Q: What does DFT-PBE give for AlAs3Ga2 (P3m1)?
A: The conventional cell volume is 142.0 Å³ and the number of formula units Z is 1.

Task: estimate the DFT-r2SCAN result for monocalcium aluminate (Cmcm).
Answer: conventional cell volume (Z = 4) 265.7 Å³ and volume per atom 9.490 Å³

Task: estimate the PET-OMAD-S (machine-learned potential) result for Na2S4SiZn (I-4).
Answer: conventional cell volume 347.9 Å³, number of formula units Z 2 and volume per atom 21.74 Å³

Task: estimate the PET-OMat-S (machine-learned potential) result for Hg2Yb (P6/mmm).
Answer: conventional cell volume 70.92 Å³ and number of formula units Z 1

Q: What does BEEF-vdW give for CuLiS4Ta2 (R-3m)?
A: The conventional cell volume (hexagonal axes) is 407.3 Å³ and the number of atoms in the cell is 24.

Q: What does PET-MAD-S 1.6 (machine-learned potential) give for WS3 (P4/ncc) (remark: doubtful: it relaxed to a cell whose proportions differ from the given one's by over 8%)?
A: The conventional cell volume is 362.1 Å³, the number of atoms in the cell is 16 and the volume per atom is 22.63 Å³.

Q: What does DFT-PBEsol give for CrRu (Pmma)?
A: The conventional cell volume is 49.60 Å³, the number of formula units Z is 2 and the volume per atom is 12.40 Å³.

Q: What does DFT-r2SCAN give for Ag2GaInS4 (I-42m)?
A: The conventional cell volume is 366.9 Å³ and the number of formula units Z is 2.

Q: What does DFT (LDA) give for ordered Cs0.5K0.5MgSb (P4mm)?
A: The conventional cell volume is 192.4 Å³ and the number of atoms in the cell is 6.

Q: What does DFT-r2SCAN give for AlBN2 (P-4m2)?
A: The conventional cell volume is 32.33 Å³, the number of atoms in the cell is 4 and the volume per atom is 8.082 Å³.

Q: What does GFN1-xTB (tight binding) give for CGe3Si2 (Cm)?
A: The conventional cell volume (Z = 2) is 225.4 Å³.

Task: estimate the DFT-r2SCAN result for Hf4AlC2 (Cmcm).
Answer: conventional cell volume (28 atoms) 446.6 Å³ and volume per atom 15.95 Å³